## Hf3ScY2N6 (C2/m, monoclinic)
r2SCAN results
unit cell volume: 298.6 Å³
number of atoms in the cell: 24

## PdRb2H2 (I4/mmm, tetragonal)
LDA results
cell volume (Z = 2): 211.6 Å³

## CaZn2WN4 (Pbca)
r2SCAN results
unit cell volume (64 atoms): 867.8 Å³
volume per atom: 13.56 Å³

## PdAs2 (Pa-3)
LDA results
cell volume V: 210.6 Å³
number of formula units Z: 4
volume per atom: 17.55 Å³

## Al2AsP (P-4m2)
PBE+D3(BJ) results
conventional cell volume (4 atoms): 85.74 Å³

## MoZrSi2 (Pmmm, orthorhombic)
PBE results
unit-cell volume: 64.60 Å³
number of atoms in the cell: 4
volume per atom: 16.15 Å³

## TiHfPb2O6 (P4mm, tetragonal)
SevenNet-l3i5 (machine-learned potential) results
unit cell volume: 138.7 Å³
number of formula units Z: 1

## Cs2AgSbF6 (R3m)
r²SCAN+rVV10 results
unit-cell volume (hexagonal axes): 581.1 Å³
number of atoms in the cell: 30
volume per atom: 19.37 Å³

## pyrophanite (TiMnO3)
rigid-ion Morse (force field) results
cell volume V (hexagonal axes, Z = 6): 336.5 Å³

## CoNb (P-6m2, hexagonal)
MACE-MPA-0 (machine-learned potential) results
unit cell volume: 29.63 Å³
number of atoms in the cell: 2

## InMn2CuTe4 (I-42m, tetragonal)
MACE-MPA-0 (machine-learned potential) results
cell volume: 510.9 Å³
number of formula units Z: 2

## Sr2HfZrO6 (P4/m)
BLYP results
volume of the unit cell: 145.9 Å³
number of atoms in the cell: 10

## fcc Fe (Fm-3m, cubic)
PBEsol results
remark: not the ground state; doubtful
conventional cell volume (4 atoms): 39.58 Å³

## B2 AlPt
PBEsol results
conventional cell volume: 28.66 Å³
number of atoms in the cell: 2

## AlInZnO4 (Imma, orthorhombic)
SevenNet-l3i5 (machine-learned potential) results
volume of the unit cell (Z = 4): 322.6 Å³

## AuCoCaGe2 (F222, orthorhombic)
PBEsol results
volume of the unit cell (Z = 4): 356.9 Å³

## Li3CuMo2O8 (R-3m)
PBEsol results
cell volume (hexagonal axes): 447.7 Å³
number of atoms in the cell: 42
volume per atom: 10.66 Å³

## ordered CdS0.25Se0.75 (Pm, monoclinic)
r2SCAN results
unit cell volume (8 atoms): 223.6 Å³

## Ge6SSe3Te2 (C2/m, monoclinic)
PET-OMat-S (machine-learned potential) results
unit cell volume (24 atoms): 577.2 Å³

## RhMnLaGe2 (I-4m2, tetragonal)
r2SCAN results
volume of the unit cell: 189.3 Å³
number of atoms in the cell: 10
volume per atom: 18.93 Å³

## Sn2Re2S3Te5 (P3m1)
rVV10 results
unit cell volume (12 atoms): 313.3 Å³
volume per atom: 26.11 Å³

## GeTaSi2C3Sn (Cm)
HSE12s results
conventional cell volume: 241.6 Å³
number of atoms in the cell: 16

## Ag3CuNb8 (I4mm, tetragonal)
r2SCAN results
unit-cell volume: 417.1 Å³
number of formula units Z: 2
volume per atom: 17.38 Å³

## Cu2PtTi (Cm, monoclinic)
r2SCAN results
unit cell volume (160 atoms): 2184 Å³
volume per atom: 13.65 Å³